First-principles data

Calculations on a substitutional zirconium impurity at the lanthanum site ($\mathrm{Zr_{La}}$) in orthorhombic lanthanum yttrium oxide (growth conditions giving the lowest defect formation energy) with r2SCAN with HSE06 band edges yield a formation energy at the VBM for charge state +1 of -2.95 eV, a formation energy at the VBM for charge state 0 of 2.00 eV, a formation energy at the VBM for charge state -1 of 6.96 eV, a formation energy at the VBM for charge state -2 of 12.07 eV and a formation energy at the VBM for charge state -3 of 17.50 eV.

With r2SCAN+rVV10 with HSE06 band edges, we obtain for a substitutional aluminum impurity at the zirconium site ($\mathrm{Al_{Zr}}$) in ZrMo$_2$O$_8$ (zirconium molybdate) [C2/m, #12] (growth conditions giving the lowest defect formation energy) (remark: further charges may be stable) a formation energy at the VBM for charge state +1 of 1.37 eV and a formation energy at the VBM for charge state -1 of 3.16 eV.

With r2SCAN with HSE06 band edges, we obtain for a substitutional phosphorus impurity at the sulfur site ($\mathrm{P_{S}}$) in 6H-zinc sulfide [P6$_3$mc, #186] (2b site (1/3, 2/3, 0.29), under the growth conditions most favorable for the defect) a formation energy at the VBM for charge state +1 of 1.05 eV, a formation energy at the VBM for charge state 0 of 1.30 eV and a formation energy at the VBM for charge state -1 of 2.30 eV.

With r2SCAN with HSE06 band edges, we obtain for a substitutional lanthanum impurity at the calcium site ($\mathrm{La_{Ca}}$) in Ca$_2$VO$_4$Cl [Pbcm, #57] (Wyckoff 4d, x = 0.36, y = 0.53, z = 0.25, most favourable chemical potentials for this defect) (remark: further charges may be stable) a formation energy at the VBM for charge state +1 of -3.25 eV.